Formula, Symmetry, Functional, Remark, Result
monoclinic barium acetylide, C2/m, r²SCAN+rVV10, -, cell volume V (Z = 2) 136.9 Å³
monoclinic iron phosphorus trisulfide, C2/m, r²SCAN, -, unit cell volume 405.8 Å³; number of formula units Z 4; volume per atom 20.29 Å³
tetragonal La2RhCuC (lanthanum rhodium copper carbide), P4/mmm, r²SCAN+D3(BJ)+SOC, -, unit cell volume (Z = 1) 107.1 Å³; volume per atom 21.42 Å³
orthorhombic ZrCo5NiGe6 (zirconium cobalt nickel germanide), Cmm2, MACE-MPA-0 (machine-learned potential), -, unit cell volume 348.9 Å³; number of atoms in the cell 26; volume per atom 13.42 Å³
MoVN2, P-6m2, AM05, -, volume of the unit cell (Z = 1) 36.61 Å³; volume per atom 9.152 Å³
tetragonal Cu-Pt-Al compound Cu4PtAl5, P4/mmm, SOGGA11, -, unit-cell volume (Z = 1) 142.2 Å³
Cd2Si2PSbAs2, C2, HSE06, -, unit-cell volume 394.7 Å³; number of formula units Z 2; volume per atom 24.67 Å³
rhombohedral MgCd2InPd6Si2, R3m, optB88-vdW, -, "volume of the conventional unit cell (hexagonal axes, 36 atoms) 606.1 Å³"
tetragonal V-Ru compound V8Ru, I4/mmm, r²SCAN, -, unit cell volume (18 atoms) 237.2 Å³
4H-SiC, P63mc, SevenNet-0 (machine-learned potential), -, volume of the unit cell (8 atoms) 83.97 Å³; volume per atom 10.50 Å³
monoclinic La3Y3Bi3Te2Se, Cm, SOGGA, -, cell volume (Z = 2) 725.5 Å³; volume per atom 30.23 Å³
triclinic V9O17 (vanadium oxide), P-1, r²SCAN+U, -, unit cell volume (52 atoms) 521.6 Å³
CuNpF6, P-1, r²SCAN+U, -, volume of the unit cell (Z = 1) 118.6 Å³
Ni5PdSe8, F-43m, r²SCAN, -, unit-cell volume (56 atoms) 1018 Å³
hexagonal AgTiS2 (silver titanium sulfide), P63/mmc, r²SCAN, -, unit cell volume (8 atoms) 154.0 Å³
zinc-blende GaAs, F-43m, SevenNet-l3i5 (machine-learned potential), -, volume of the conventional unit cell (8 atoms) 190.4 Å³
tetragonal Mn-Au-In compound MnAu6In, P4/mmm, r²SCAN, -, cell volume V 142.1 Å³; number of formula units Z 1
orthorhombic ordered Cd0.75Zn0.25S0.5Te0.5, Pmm2, PBEsol, -, unit cell volume (8 atoms) 220.7 Å³; volume per atom 27.59 Å³
InAl2P2Sb, I-4m2, PBEsol, -, conventional cell volume (12 atoms) 297.6 Å³
tetragonal Sc-Pt-In compound Sc5Pt4In, P4/mmm, PBEsol, -, unit-cell volume (Z = 1) 182.0 Å³
monoclinic MnTi2Br6 (manganese titanium bromide), C2/m, r²SCAN+U, -, cell volume V 518.2 Å³; number of formula units Z 2
orthorhombic Ba2YCu2CoO7, Pmmm, r²SCAN, -, volume of the unit cell (Z = 1) 173.7 Å³
monoclinic ordered GeGaBiSe0.5S0.5, Pm, rev-vdW-DF2, -, unit cell volume 220.6 Å³; number of atoms in the cell 8
monoclinic Mg2Ta3O8 (magnesium tantalum oxide), C2/m, LDA, -, unit cell volume (26 atoms) 297.2 Å³; volume per atom 11.43 Å³
cubic HgMnSi (mercury manganese silicide), F-43m, PBEsol, not the ground state, volume of the unit cell (12 atoms) 231.7 Å³
tetragonal Ru-Cu-Al compound RuCu4Al2, I4mm, MACE-MPA-0 (machine-learned potential), -, unit cell volume (Z = 2) 184.0 Å³
cubic Na-Sc-Pd compound NaScPd2, Fm-3m, r²SCAN, -, volume of the unit cell (16 atoms) 278.7 Å³
tetragonal DyFe4C4 (dysprosium iron carbide), P42/n, PBE, -, unit cell volume 174.1 Å³; number of formula units Z 2
trigonal ordered In0.5Ga0.5As0.75Sb0.25, P3m1, PBEsol, -, volume of the unit cell 215.2 Å³; number of atoms in the cell 8
InAlPSb, P3m1, PBEsol, -, volume of the conventional unit cell 108.9 Å³; number of atoms in the cell 4
cubic Zr4Co2N (zirconium cobalt nitride), Fd-3m, r²SCAN, -, volume of the unit cell (112 atoms) 1801 Å³
triclinic VRhMn2Se8 (vanadium rhodium manganese selenide), P-1, rev-vdW-DF2, -, unit cell volume 239.7 Å³; number of formula units Z 1